Simulation summary

- Cs2YCd3F12 (R-3m): DFT (r2SCAN) interband ε2 (3 eV) 0.07, interband ε2 (5 eV) 0.02
- CaFe₂Al₃ (Cmcm, no. 63): DFT (r2SCAN) electrons per atom (filled shells, Fe 3d) 6.9, band centre from the Fermi level (filled shells, Fe 3d) -2.29 eV, electrons per atom (filled shells, Al 3p) 2.6, band centre from the Fermi level (filled shells, Al 3p) -2.95 eV
- FeCoPd₆ (P4/mmm, no. 123): DFT (r2SCAN) (remark: metallic, and in good metals electrons carry most of the heat) bulk over shear modulus 2.86, longitudinal sound speed 4.94 km/s, transverse sound speed 2.41 km/s, mean sound speed 2.71 km/s, Debye temperature 332 K, minimum lattice thermal conductivity 0.92 W/(m K)
- Ra₂AsI (R3̄m, no. 166), [112̄0] axis strained uniaxially by -1%: DFT-PBEsol lowest optical phonon at the zone centre (negative if imaginary) 50.08 cm⁻¹
- Sb₂SeS₂ (R3̄m, no. 166), mobile electrons: r2SCAN with spin–orbit coupling (remark: The undoped crystal's own electrons and holes change the coefficient by 10 μV/K or more up to 10¹⁸ per cm³ at 600 K and up to 10¹⁹ at 900 K, and the second set's often at heavier doping and lower temperature too. Those values hang on the gap, and on giving electrons and holes the same relaxation time. r2SCAN usually makes a gap too narrow. HSE06 gives these bands a gap of 0.76 eV) Seebeck coefficient at 300 K (doping 1e+18 per cm³) -373 μV/K, Seebeck coefficient at 300 K (doping 1e+19 per cm³) -191 μV/K, Seebeck coefficient at 300 K (doping 1e+20 per cm³) -54 μV/K
- SrLaAgAu (Amm2, no. 38): DFT (r2SCAN) quadrupole coupling size (La) 25.8 MHz, highest NQR line (La) 5.44 MHz, field gradient Vzz (Ag) 5.18 ×10²¹ V/m²
- ScMnZn₁₁ (C2/m, no. 12): DFT (r2SCAN) computed band gap 0.00 eV
- Nb₃B₄ (Immm, no. 71), +2.4% equibiaxial strain in (010), other strain components zero: rev-vdW-DF2 computed band gap 0.00 eV; vs measured: unstrained Nb3B4 (Immm): band gap 0 eV (metallic, no gap)
- Ba₂BiInTe₅ (Cmc2₁, no. 36): r2SCAN+rVV10 gap slope with pressure 2.6 meV/GPa, computed gap slope with log volume -0.09 eV, computed least direct gap slope with log volume 0.38 eV, hydrostatic bulk modulus 32.5 GPa
- MgCd₃Hg₂S₆ (P3m1, no. 156): N12 (remark: without LO-TO splitting) top optical phonon 360 cm-1
- Ag₃TaSe₂Te₂ (Cmm2, no. 35): hybrid DFT (HSE06) computed band gap 2.03 eV
- AgPdO(PO₄) (P1̄, no. 2): DFT (r2SCAN) bulk modulus 103 GPa
- ordered Zr₀.₇₅Ti₀.₂₅O₂ (I4̄2m, no. 121), Nb-on-Ti substitution: hybrid DFT (HSE06) transition level above valence band (+1/0) 4.04 eV, transition level below conduction band (+1/0) 1.09 eV
- Mg6CoVO8 (P4/mmm): DFT (r2SCAN) Neel temperature 245 K, mean field temperature 355 K, Curie Weiss temperature -315 K, magnon bandwidth 68 meV, fastest magnon speed 28 km/s, slowest magnon speed 15 km/s
- ScTiO₃ (R3̄, no. 148): r2SCAN+U field gradient Vzz (Sc) 1.74 ×10²¹ V/m², field gradient's asymmetry (Sc) 0.00, quadrupole coupling size (Sc) 9.23 MHz, highest NQR line (Sc) 1.98 MHz, field gradient Vzz (Ti) -6.99 ×10²¹ V/m², field gradient's asymmetry (Ti) 0.00
- MnPtGeO₆ (P3̄1c, no. 163): r2SCAN+U quadrupole coupling size (Ge) 3.73 MHz, highest NQR line (Ge) 0.621 MHz, field gradient Vzz (O) -14.8 ×10²¹ V/m², field gradient's asymmetry (O) 0.40, quadrupole coupling size (O) 9.15 MHz, highest NQR line (O) 2.66 MHz
- MnP-type NiSi (Pnma): DFT (r2SCAN) energy of formation -0.47 eV/atom; vs measured: formation enthalpy -89.6 kJ/mol (298 K)
- In3Ga2As4Sb (R3m), at 1.5 GPa: DFT-PBEsol lowest optical phonon at the zone centre (negative if imaginary) 25.42 cm⁻¹
- CaLaNiAu (Amm2, no. 38): DFT (r2SCAN) electrons per atom (filled shells, La 5d) 2.4, band centre from the Fermi level (filled shells, La 5d) -2.00 eV, electrons per atom (filled shells, La 4f) 0.2, band centre from the Fermi level (filled shells, La 4f) -1.53 eV, electrons per atom (filled shells, Ni 3d) 9.0, band centre from the Fermi level (filled shells, Ni 3d) -1.53 eV
- CaBePF (P4/nmm, no. 129): DFT (r2SCAN) computed band gap 1.71 eV
- Ba₈Pd₃Au (R3̄m, no. 166): r2SCAN+rVV10 log moment slope with log volume -1.82, hydrostatic bulk modulus 12.8 GPa
- ordered Zr₂Al₀.₅Ga₀.₅ (I422, no. 97): DFT-PBEsol lowest optical phonon at the zone centre (negative if imaginary) 91.38 cm⁻¹, resistivity from phonons at 300 K (in the basal plane) 58.58 μΩ cm, resistivity from phonons at 300 K (along c) 34.20 μΩ cm, electron-phonon coupling constant λ 0.515, electrons' mean free path at 300 K 3.169 nm
- Y₃MgRhIr₂In₂ (Amm2, no. 38): DFT (r2SCAN) states at the Fermi level per eV per atom of its element (Y 4d) 0.68, states at the Fermi level per eV per atom of its element (Rh 4d) 0.48, states at the Fermi level per eV per atom of its element (Ir 5d) 0.38, states at the Fermi level per eV per atom of its element (In 5s) 0.042, states at the Fermi level per eV per atom of its element (In 5p) 0.62
- K2NaInF6 (Fm-3m), (100) surface: DFT (r2SCAN) surface energy 0.40 J/m2